{"formula": "Ni2PdPt2Fe5", "sg": "P4/mmm", "case": "point defect Co_Pt, x_Co = 25%", "xc": "r2SCAN meta-GGA", "density of states within about 0.4 eV of the Fermi level [states/eV per atom]": 0.708, "spin polarisation near the Fermi level [%]": -61.32, "net spin moment of the cell [μB]": 36.89, "largest spin moment on one atom [μB]": 3.179}
{"formula": "sulvanite-type VCu3Te4", "xc": "r²SCAN + SOC", "remark": "The undoped crystal's own electrons and holes change the coefficient by 10 μV/K or more up to 10¹⁸ per cm³ at 600 K and up to 10¹⁹ at 900 K, and the second set's often at heavier doping and lower temperature too. Those values hang on the gap, and on giving electrons and holes the same relaxation time. r2SCAN usually makes a gap too narrow. HSE06 gives these bands a gap of 1.00 eV", "undoped carriers of each sign (600 K) [per cm³]": 4.7e+17, "undoped carriers of each sign (900 K) [per cm³]": 8e+18}
{"formula": "RhMnCsAs2", "sg": "I-4m2", "xc": "r2SCAN meta-GGA", "magnetisation [T]": 0.19, "spin polarisation at Fermi level [%]": -10}
{"formula": "Ir2MgLa2", "sg": "Immm", "xc": "r2SCAN meta-GGA", "calculated band gap [eV]": 0.00}
{"formula": "amorphous yttrium aluminum lanthanum oxide (Y0.79Al0.16La0.05O1.5)", "xc": "r²SCAN+rVV10", "remark": "a learned potential made the glass", "mean Born charge (Al) [e]": 2.65, "mean Born charge (La) [e]": 4.02, "mean Born charge (O) [e]": -2.35, "mean Born charge (Y) [e]": 3.67}
{"formula": "In3CoLa3Si2", "sg": "P-62m", "xc": "r2SCAN meta-GGA", "states at the Fermi level [per eV per atom]": 0.30}
{"formula": "C19H16O2", "sg": "P21", "xc": "r²SCAN+rVV10", "calculated band gap [eV]": 2.87}
{"formula": "Sb2P3O12", "sg": "R-3", "xc": "r2SCAN meta-GGA", "shear modulus [GPa]": 40.4, "Young's modulus [GPa]": 97.8, "Poisson ratio": 0.21, "density [g/cm³]": 3.81, "hydrostatic bulk modulus [GPa]": 55.9, "universal anisotropy index": 0.96}
{"formula": "GaAuZr", "sg": "P-6m2", "xc": "r2SCAN meta-GGA", "remark": "metallic, and in good metals electrons carry most of the heat", "electronic thermal conductivity by Wiedemann Franz at 300 K [W/(m K)]": 13, "bulk over shear modulus": 1.98, "longitudinal sound speed [km/s]": 4.66, "transverse sound speed [km/s]": 2.56, "mean sound speed [km/s]": 2.85, "Debye temperature [K]": 321, "minimum lattice thermal conductivity [W/(m K)]": 0.78}
{"formula": "IrLa6O12", "sg": "R-3", "xc": "r2SCAN meta-GGA", "volume [Å³/atom]": 16.0}
{"formula": "Pd4RhCo", "sg": "C2/m", "xc": "r2SCAN meta-GGA", "states at the Fermi level per eV per atom of its element (Co 3d)": 0.88, "states at the Fermi level per eV per atom of its element (Rh 4d)": 1.22, "states at the Fermi level per eV per atom of its element (Pd 4d)": 0.66}
{"formula": "Pmmn CuTe(001) on Fm-3m MgSe(100)", "xc": "r²SCAN+rVV10 with HSE06 band edges", "remark": "this method failed a lab check: a barrier's change between two metals on one substrate", "electron barrier [eV]": 1.83, "hole barrier [eV]": 0.705}
{"formula": "V2MgCu2O8", "sg": "P21/c", "xc": "r2SCAN meta-GGA", "net magnetic moment [μB/atom]": 0.00}
{"formula": "Ag2MgGeSe4", "sg": "I-42m", "xc": "PET-OMAD-S (machine-learned potential)", "formation energy [eV/atom]": -0.41}
{"formula": "AmO8I2", "sg": "P21/c", "xc": "r²SCAN+rVV10", "net magnetic moment [μB/atom]": 0.00}
{"formula": "V3Na8KO3S9", "sg": "P21", "case": "temperature: 300", "xc": "Boltzmann equation in r²SCAN", "mean width of the phonons, as a share of their frequency, at 300 K by the Boltzmann equation in r2SCAN [%]": 7.49, "share of the lattice thermal conductivity that is tunnelling between modes at 300 K by the Boltzmann equation in r2SCAN [%]": 40.59}